* NaZrTcH6 (F-43m): DFT (LDA) ΔH_f -0.5 eV/atom